Simulation summary

| Compound | Symmetry | Functional | Conventional cell volume [Å³] | Number of formula units Z | Volume per atom [Å³] |
|---|---|---|---|---|---|
| GaAlB2N4 | P3m1 | revPBE+D3(BJ) | 79.32 | 1 | 9.915 |